crystal & space group & functional & result \\
\hline
CsCl-type NiGa & - & DFT (PBE) & volume of the unit cell (2 atoms) 24.89 Å³; volume per atom 12.44 Å³ \\
CaC$_{2}$O$_{5}$ & No. 9 & DFT (r2SCAN) & unit cell volume 355.8 Å³; number of atoms in the cell 32 \\
La$_{2}$CuAu$_{3}$In$_{4}$ & No. 115 & DFT (r2SCAN) & unit cell volume (Z = 1) 236.5 Å³; volume per atom 23.65 Å³ \\
UPt2Si2 & P4/nmm & MACE-MPA-0 (machine-learned potential) & conventional cell volume (Z = 2) 174.4 Å³ \\